Simulation summary

formula, space group, case, theory, remark, defect formation energy at mid-gap [eV]
ordered AlSb₀.₁₂₅As₀.₈₇₅, F-43m, "As_{Al}, crystallographic site 16e at (0.13, 0.13, 0.13), synthesis conditions most favoring the defect", r2SCAN with HSE06 band edges, -, 2.40
chalcopyrite AgGaS₂, -, "Gaᵢ, at the allowed chemical potentials that minimize its formation energy", r2SCAN with HSE06 band edges, further charges may be stable, 2.36
AsBePSi, Cc, "C_{P}, at the allowed chemical potentials that minimize its formation energy", r2SCAN with HSE06 band edges, -, 1.54
CuGa2AsS2, I-4m2, "Nd on Cu's site, in the growth that favours it most", r2SCAN with HSE06 band edges, further charges may be stable, 2.39
GaP (gallium phosphide), -, "C_{P}, at the allowed chemical potentials that minimize its formation energy", r2SCAN with HSE06 band edges, -, 1.23
Ruddlesden-Popper O₄Sr₂Ti, -, "La_{Sr}, at the allowed chemical potentials that minimize its formation energy", r2SCAN with HSE06 band edges, "Its formation energy is below zero at every Fermi level, so either the crystal takes up this defect in bulk, or a competing phase that would limit it isn't listed", -2.27
Ca₂ClO₄V, Pbcm, "Li_{Ca}, 4d position, fractional coordinates 0.36, 0.53, 0.25, optimal growth conditions for forming this defect", r2SCAN with HSE06 band edges, further charges may be stable, 0.91
stannite CdCu₂S₄Sn, -, "Hᵢ, at the allowed chemical potentials that minimize its formation energy", r2SCAN with HSE06 band edges, -, 1.38
WSeS, P-3m1, "Se vacancy, in the growth that favours it most", r2SCAN+rVV10 with HSE06 band edges, -, 1.95
2H-S₂Sn, -, "Sᵢ, at the allowed chemical potentials that minimize its formation energy", r2SCAN+rVV10 with HSE06 band edges, further charges may be stable, 1.30
C₂CsO₆Sm, C2/c, "V_{Cs}, at the allowed chemical potentials that minimize its formation energy", r2SCAN with HSE06 band edges, further charges may be stable, 0.00
C₄H₁₂CaO₁₀, P-1, "Cl_{O}, 2i site at (0.3, 0.14, 0.4), in equilibrium with the host's decomposition products", r2SCAN+rVV10 with HSE06 band edges, -, 1.67
BO₃SbSr₃, P6₃/mmc, "V_{O}, at the allowed chemical potentials that minimize its formation energy", r2SCAN with HSE06 band edges, -, 1.43
delta-GeS2, I41/acd, "Cr on Ge's site, in the growth that favours it most", r2SCAN+rVV10 with HSE06 band edges, further charges may be stable, 1.42
CsNaTe (cesium sodium telluride), P4/nmm, "Fe_{Na}, at the allowed chemical potentials that minimize its formation energy", r2SCAN+rVV10 with HSE06 band edges, -, 1.24
TiNb₂O₇ (titanium niobium oxide), Cm, "V_{O}, lattice site 2a (0.54 0 0.55), growth environment most favourable for its incorporation", r2SCAN with HSE06 band edges, "further charges may be stable; By its imaginary polar vibration the perfect crystal would distort at 0 K, and these numbers are for the undistorted form", -1.95